Calculated properties

## W₅Nb₄ (I4/mmm), (100) face, film thickness 4.8 Å
PBEsol+DMFT results
electronic heat capacity coefficient γ: 31.275 mJ/(mol K²)

## SnMo₃S₇Te (P3m1)
PBEsol+DMFT results
electronic heat capacity coefficient γ: 2.23 mJ/(mol K²)

## Ni₃Cr₃Ca₂SrP₆ (F222)
PBEsol+DMFT results
electronic heat capacity coefficient γ: 30.01 mJ/(mol K²)

## NbW3Se7Te (P3m1)
PBEsol+DMFT results
electronic heat capacity coefficient γ: 8.24 mJ/(mol K²)

## NbPdGa (P-6m2)
PBEsol+DMFT results
electronic heat capacity coefficient γ: 6.435 mJ/(mol K²)

## NiGeSb (R-3m)
PBEsol+DMFT results
electronic heat capacity coefficient γ: 2.382 mJ/(mol K²)

## NiPt₂PdGe₂ (P3m1), (11-20) face, film thickness 6.0 Å
PBEsol+DMFT results
electronic heat capacity coefficient γ: 11.094 mJ/(mol K²)

## CoSi (R-3m)
PBEsol+DMFT results
electronic heat capacity coefficient γ: 6.620 mJ/(mol K²)
observed: CoSi (P213): Sommerfeld coefficient 1.3 mJ/(mol K²)